compound & symmetry & system & experiment & method & result \\
\hline
TaBeB & #194 & - & - & GGA-PBE & mass density 11.14 g/cm3; E$_{compound}$ − E$_{competing}$ phases 16 meV/atom; cohesive energy of the solid 6.71 eV/atom; N(E$_{F}$) 0.09 per eV per atom \\
YV$_{2}$Al$_{4}$ & #139 & - & - & r²SCAN & mass density 4.24 g/cm3; cohesive energy of the solid 4.37 eV/atom; N(E$_{F}$) 0.50 per eV per atom \\
BaReIr$_{5}$P$_{2}$ & #139 & spin-restricted & - & r²SCAN & mass density 14.32 g/cm3; cohesive energy of the solid 6.39 eV/atom; N(E$_{F}$) 0.476 per eV per atom \\
Cu2HgI4 & I-42m & - & Cu2HgI4 (cubic (dark brown), F-43m): density = 6.102 g/cm³ & r²SCAN+rVV10 & mass density 6.15 g/cm3; E$_{compound}$ − E$_{competing}$ phases 8 meV/atom; cohesive energy of the solid 2.36 eV/atom \\
HgMoF$_{3}$ & #221 & - & - & r²SCAN+U & mass density 7.69 g/cm3; E$_{compound}$ − E$_{competing}$ phases 223 meV/atom \\
BaTc2As2 & I4/mmm & - & - & r²SCAN & mass density 7.30 g/cm3; cohesive energy of the solid 4.69 eV/atom; N(E$_{F}$) 0.515 per eV per atom \\
ScIr$_{4}$InAs & #123 & - & - & r²SCAN & mass density 14.61 g/cm3; cohesive energy of the solid 5.67 eV/atom; N(E$_{F}$) 0.33 per eV per atom \\
Lu5IrPb4 & P4/mcc & - & - & r²SCAN & mass density 11.86 g/cm3; E$_{compound}$ − E$_{competing}$ phases 89 meV/atom; cohesive energy of the solid 4.54 eV/atom; N(E$_{F}$) 0.85 per eV per atom \\
PtRuTe$_{4}$ & #31 & - & - & r²SCAN & mass density 8.72 g/cm3; E$_{compound}$ − E$_{competing}$ phases 130 meV/atom; cohesive energy of the solid 3.79 eV/atom; N(E$_{F}$) 0.60 per eV per atom \\
Fe$_{6}$NiPd & #166 & - & - & r²SCAN & mass density 8.47 g/cm3; E$_{compound}$ − E$_{competing}$ phases 65 meV/atom; cohesive energy of the solid 4.60 eV/atom; N(E$_{F}$) 0.66 per eV per atom \\
SrIn$_{2}$P$_{2}$ & #194 & - & - & r²SCAN+rVV10 & mass density 4.83 g/cm3; E$_{compound}$ − E$_{competing}$ phases -72 meV/atom; cohesive energy of the solid 3.65 eV/atom \\
MgGa$_{2}$ & #63 & - & - & r²SCAN & mass density 4.98 g/cm3; E$_{compound}$ − E$_{competing}$ phases 97 meV/atom; cohesive energy of the solid 2.51 eV/atom; N(E$_{F}$) 0.33 per eV per atom \\
Ba$_{2}$Sb & #139 & - & density = 5.23 g/cm³ (La2Sb type, X-ray diffraction) & r²SCAN+rVV10 & mass density 5.15 g/cm3; E$_{compound}$ − E$_{competing}$ phases 22 meV/atom; cohesive energy of the solid 3.52 eV/atom; N(E$_{F}$) 0.45 per eV per atom \\
Ti2NCl2 & P-3m1 & - & - & r²SCAN+rVV10 & mass density 3.96 g/cm3; E$_{compound}$ − E$_{competing}$ phases -30 meV/atom; cohesive energy of the solid 5.42 eV/atom; N(E$_{F}$) 0.31 per eV per atom \\
YInSe & #129 & - & - & r²SCAN+rVV10 & mass density 6.20 g/cm3; cohesive energy of the solid 4.54 eV/atom; N(E$_{F}$) 0.612 per eV per atom \\
CaB$_{2}$C$_{4}$ & #5 & - & - & r²SCAN & mass density 2.30 g/cm3; cohesive energy of the solid 6.74 eV/atom \\
GdHg$_{2}$Cd & #225 & - & - & r²SCAN & mass density 12.01 g/cm3; E$_{compound}$ − E$_{competing}$ phases -49 meV/atom; cohesive energy of the solid 1.93 eV/atom; N(E$_{F}$) 0.38 per eV per atom \\
CaLu$_{2}$O$_{4}$ & #63 & - & CaLu2O4 (CaFe2O4 type, Pnma): density = 8.09 g/cm³ (single crystal, X-ray diffraction) & GGA-PBEsol & mass density 8.20 g/cm3 \\
MgF2 & Pa-3 & - & MgF2 (P42/mnm): density = 3.18 g/cm³ (Irtran 1), cohesive energy = 336.82 kcal/mol (single crystal, atomization enthalpy at 298.15 K) & r²SCAN & mass density 3.44 g/cm3; E$_{compound}$ − E$_{competing}$ phases 57 meV/atom; cohesive energy of the solid 4.93 eV/atom \\
CuMg$_{2}$O$_{2}$Cl$_{2}$ & #139 & - & - & r²SCAN+rVV10 & mass density 3.41 g/cm3; E$_{compound}$ − E$_{competing}$ phases 373 meV/atom; cohesive energy of the solid 4.00 eV/atom \\
Fe$_{5}$Pd$_{3}$B & #189 & - & - & GGA-PBE & mass density 8.97 g/cm3; E$_{compound}$ − E$_{competing}$ phases 213 meV/atom; cohesive energy of the solid 4.60 eV/atom; N(E$_{F}$) 0.80 per eV per atom \\
Ti$_{3}$MoAl$_{2}$ & #164 & - & - & GGA-PBE & mass density 5.05 g/cm3; cohesive energy of the solid 5.18 eV/atom; N(E$_{F}$) 0.52 per eV per atom \\
AgBiBr4 & P2/c & - & - & r²SCAN+rVV10 & mass density 5.69 g/cm3; cohesive energy of the solid 2.61 eV/atom \\
SnGeO3 & R-3 & - & - & r²SCAN & mass density 5.15 g/cm3; E$_{compound}$ − E$_{competing}$ phases 1 meV/atom; cohesive energy of the solid 4.80 eV/atom \\
KNiAsO$_{4}$ & #148 & - & - & r²SCAN+U & mass density 3.81 g/cm3 \\
CoSi(BO$_{3}$)$_{2}$ & #148 & - & - & r²SCAN+U & mass density 4.12 g/cm3 \\
Ti2B2C & R-3m & - & - & GGA-PBE & mass density 4.66 g/cm3; E$_{compound}$ − E$_{competing}$ phases 7 meV/atom; cohesive energy of the solid 7.15 eV/atom; N(E$_{F}$) 0.12 per eV per atom \\
Cd$_{5}$Sb$_{2}$Br$_{4}$ & #82 & - & - & r²SCAN+rVV10 & mass density 5.26 g/cm3; E$_{compound}$ − E$_{competing}$ phases 56 meV/atom; cohesive energy of the solid 2.20 eV/atom \\
LiSc$_{3}$O$_{4}$ & #139 & - & - & r²SCAN & mass density 4.13 g/cm3; E$_{compound}$ − E$_{competing}$ phases 32 meV/atom; cohesive energy of the solid 6.33 eV/atom; N(E$_{F}$) 0.28 per eV per atom \\
Sc$_{2}$W$_{3}$O$_{12}$ (scandium tungstate) & #177 & - & Sc2W3O12 (Pbcn): density = 4.49 g/cm³ & r²SCAN & mass density 4.61 g/cm3; E$_{compound}$ − E$_{competing}$ phases 129 meV/atom; cohesive energy of the solid 6.55 eV/atom \\
Pr$_{2}$Ru$_{3}$Rh$_{3}$B$_{4}$ & #191 & - & - & r²SCAN+rVV10 & mass density 9.69 g/cm3; E$_{compound}$ − E$_{competing}$ phases 10 meV/atom; N(E$_{F}$) 0.47 per eV per atom \\
Pa2W2O11 & Cmm2 & - & - & r²SCAN & mass density 4.77 g/cm3; cohesive energy of the solid 6.89 eV/atom \\